First-principles data

BiZrO4 (P-1) | r²SCAN (remark: without LO-TO splitting) | highest phonon wavenumber at q = 0 (without LO–TO splitting): 720 cm^-1
CaAgBr₄ (P2₁/c, #14) | r2SCAN+rVV10 | b-axis hole effective mass: 2.7 m_e | effective hole mass 7° away from the [101] direction: 8.8 m_e | hole effective mass mh* at 25° from [100]: 18 m_e
Fr2KI3 (P-3m1) | r2SCAN+rVV10 | computed Eg (direct): 4.07 eV | computed band gap including spin-orbit coupling: 3.74 eV | computed lowest direct bandgap including spin-orbit interaction: 3.74 eV
Si2ON2 (Cmc21) | r²SCAN | average second-order on-site IFC of Si atoms: 642 N/m | average second-order on-site IFC of O atoms: 382 N/m | average second-order on-site IFC of N atoms: 484 N/m
AgPtTe₄ (P2/m, #10) | r2SCAN+rVV10 (remark: metallic, and in good metals electrons carry most of the heat) | K/G: 1.82 | longitudinal wave speed cL: 3.17 km/s | transverse sound velocity: 1.79 km/s | average sound velocity: 1.99 km/s | θ_Debye: 200 K | minimum lattice thermal conductivity κ_min: 0.43 W m-1 K-1
hexagonal Ti₂AlC(0001)/tetragonal Bi₂O₂Te(103) | r2SCAN+rVV10 | minimum distance across the interface d_min: 1.93 Å
CaNiGe2O6 (C2/c), (11-1) surface | r²SCAN | γ_surf: 1.13 J m⁻²
MgSnSe (P-3m1) | r2SCAN+rVV10 | mean atomic volume: 27.9 A^3/atom
Cu₂HgSiTe₂S₂ (C2, #5) | r²SCAN | C46: 0.7 GPa
Ti₉InGa₂N₃ (P3̄m1, #164) | GGA-PBEsol | formation energy from the elements: -1.06 eV atom⁻¹
ZnNi9O10 (P-1), (2-21) surface | HSE06, as a correction to r2SCAN+U+rVV10 | surface IP (HSE06): 5.63 eV | surface hybrid-functional (HSE06) electron affinity at the most stable facet: 1.46 eV
Tb₇PtI₁₂ (R3̄, #148) | r2SCAN+rVV10 (remark: has imaginary modes) | softest phonon mode frequency (negative if unstable): -40 cm^-1
hexagonal Ho(101̄0)/1:2 ordered perovskite Ba₃MgNb₂O₉(011̄1) | r2SCAN+rVV10 (remark: this method failed a lab check: work of separation) | work of separation: 2.53 J m⁻²
Se (R3̄, #148), P = 1.5 GPa | rev-vdW-DF2 (remark: doubtful) | electron effective mass m*: 0.20 m_e
SrBeF₄ (P2₁/c, #14), holes | HSE06 + spin-orbit coupling (remark: The holes are so heavy that they may hop rather than move in bands, which the calculation assumes) | Seebeck coefficient at 600 K and a carrier concentration of 1e+18 cm⁻³: 855 μV/K | Seebeck coefficient at 600 K and a carrier concentration of 1e+19 cm⁻³: 657 μV/K | Seebeck coefficient at 600 K and a carrier concentration of 1e+20 cm⁻³: 459 μV/K | Seebeck coefficient at 600 K and a carrier concentration of 1e+21 cm⁻³: 261 μV/K
Ba₂FeS₃ (Pnma, #62) | r2SCAN+rVV10 | largest sphere-integrated spin magnetic moment: 3.24 μ_B | energy by which the best altermagnetic configuration is favored over the best non-altermagnetic one: -25 meV per magnetic atom
PbCl2-type ThS₂ (Pnma, #62), electrons | r2SCAN + spin-orbit coupling | Seebeck coefficient at 600 K and a carrier concentration of 1e+18 cm⁻³: -552 μV/K | Seebeck coefficient at 600 K and a carrier concentration of 1e+19 cm⁻³: -355 μV/K | Seebeck coefficient at 600 K and a carrier concentration of 1e+20 cm⁻³: -169 μV/K | Seebeck coefficient at 600 K and a carrier concentration of 1e+21 cm⁻³: -45 μV/K
Cr₃GaCN (P3̄m1, #164) | r²SCAN | Cr 3d partial density of states at the Fermi level per eV per Cr atom: 0.71 | Ga 4s partial density of states at the Fermi level per eV per Ga atom: 0.033 | Ga 4p partial density of states at the Fermi level per eV per Ga atom: 0.13 | C 2p partial density of states at the Fermi level per eV per C atom: 0.22 | N 2p partial density of states at the Fermi level per eV per N atom: 0.044
ordered Cs₀.₅Na₀.₅FeSiO₄ (P2₁, #4) | r2SCAN+U+rVV10 | mean atomic volume: 14.5 A^3/atom
ZnGe(As₁₋ₓPₓ)₂ (x = 0.75) (I4̄2d, #122), random alloy | r²SCAN | average zinc–arsenic nearest-neighbour (NN) separation: 2.44 Å | average zinc–phosphorus nearest-neighbour (NN) separation: 2.36 Å | average germanium–arsenic nearest-neighbour (NN) separation: 2.42 Å | average germanium–phosphorus nearest-neighbour (NN) separation: 2.34 Å
LaLiCu₂Ni₂ (P3̄m1, #164), (101̄0) plane strained biaxially by +1% | r²SCAN | length of lattice vector c: 6.707 Å | density: 6.818 g/cm^3 | average nearest-neighbor distance: 2.502 Å | shortest bond length from La to its first coordination sphere: 2.978 Å | maximum distance from La to its first-shell neighbors: 3.354 Å | (101̄0) out-of-plane strain: -1.036 %
La2Rh2Sn3 (C2/m) | r²SCAN | unscreened free-electron (Drude) plasma energy: 3.51 eV | minimum principal-axis bare plasma energy ħω_p,min: 2.91 eV | ħω of the lowest plasmon: 13.14 eV | solar absorptance αs (opaque): 45 % | VLT (10 nm film): 25 % | width of the photon-energy range with hyperbolic dispersion: 0.00 eV
SbPbF₇ (P1̄, #2) | r2SCAN+rVV10 | computed E_gap: 4.59 eV
LaRuIrSi₂ (I4̄m2, #119) | r²SCAN | silicon electric field gradient (Vzz): 2.35 ×10²¹ V/m² | η of the EFG at Si: 0.30